Rb2LiFeF6 (rubidium lithium iron fluoride) (Fm-3m, No. 225); HSE06; high-frequency relative permittivity 2.26; refractive index 1.50; Δn 0.000; normal-incidence reflectance below the band gap 0.040; electronic polarizability αe 9.74 Å³ per formula unit